Calculated properties

Q: What does r2SCAN+rVV10 give for AsS2 in P2_1, No. 4?
A: The lattice thermal conductivity along a at 300 K by the Boltzmann equation in r2SCAN is 1.68 W/(m K), the lattice thermal conductivity along b at 300 K by the Boltzmann equation in r2SCAN is 1.21 W/(m K), the lattice thermal conductivity along c at 300 K by the Boltzmann equation in r2SCAN is 1.93 W/(m K), the free path beyond which half of the heat is carried at 300 K by the Boltzmann equation in r2SCAN is 25.2 nm, the mean lattice thermal conductivity with one isotope of each element at 300 K by the Boltzmann equation in r2SCAN is 1.69 W/(m K) and the share of the heat-carrying phonons' scattering that is by four-phonon collisions at 300 K by the Boltzmann equation in r2SCAN is 6.2 %.

Task: estimate the r²SCAN result for Gd5Y3O12 in I2_12_12_1, No. 24 (remark: without scattering by spins).
Answer: lattice thermal conductivity along a at 300 K by the Boltzmann equation in r2SCAN 9.86 W/(m K), lattice thermal conductivity along b at 300 K by the Boltzmann equation in r2SCAN 9.88 W/(m K), lattice thermal conductivity along c at 300 K by the Boltzmann equation in r2SCAN 9.53 W/(m K), mean lattice thermal conductivity with one isotope of each element at 300 K by the Boltzmann equation in r2SCAN 9.81 W/(m K) and lattice thermal conductivity in its best direction at 300 K by the Boltzmann equation in r2SCAN 9.88 W/(m K)

Task: estimate the r²SCAN result for monoclinic LaTaO4.
Answer: lattice thermal conductivity along a at 300 K by the Boltzmann equation in r2SCAN 1.82 W/(m K), lattice thermal conductivity along b at 300 K by the Boltzmann equation in r2SCAN 2.44 W/(m K), lattice thermal conductivity along c at 300 K by the Boltzmann equation in r2SCAN 4.19 W/(m K), free path beyond which half of the heat is carried at 300 K by the Boltzmann equation in r2SCAN 8.5 nm, mean lattice thermal conductivity with one isotope of each element at 300 K by the Boltzmann equation in r2SCAN 2.79 W/(m K) and share of the heat-carrying phonons' scattering that is by four-phonon collisions at 300 K by the Boltzmann equation in r2SCAN 8.4 %

Task: estimate the r2SCAN+rVV10 result for ordered ZnTe0.5S0.5 in R3m, No. 160.
Answer: lattice thermal conductivity along a at 300 K by the Boltzmann equation in r2SCAN 10.72 W/(m K), lattice thermal conductivity along b at 300 K by the Boltzmann equation in r2SCAN 10.72 W/(m K), lattice thermal conductivity along c at 300 K by the Boltzmann equation in r2SCAN 9.47 W/(m K), free path beyond which half of the heat is carried at 300 K by the Boltzmann equation in r2SCAN 98.7 nm, mean lattice thermal conductivity with one isotope of each element at 300 K by the Boltzmann equation in r2SCAN 10.74 W/(m K) and share of the heat-carrying phonons' scattering that is by four-phonon collisions at 300 K by the Boltzmann equation in r2SCAN 16.4 %